Computed values

crystal & symmetry & method & T$_{c}$ assuming an effective Coulomb repulsion μ* of 0.10 [K] & T$_{c}$ assuming an effective Coulomb repulsion μ* of 0.16 [K] \\
\hline
Ni1 Sc1 Si1 & Pnma & r²SCAN & 0.44 & 0.00 \\
TiNiP & Pnma & r²SCAN & 0.86 & 0.00 \\
Zr9O2N4 & P-3c1 & r²SCAN & 1.5 & 0.27 \\
Ba3 Ir4 Sn4 & I$\bar{4}$3m & r²SCAN & 1.0 & 0.25 \\